Simulation summary

At the r²SCAN+rVV10 level, CrMo2Se4S2 (Pc) (remark: without LO-TO splitting) shows a top optical phonon of 410 cm-1.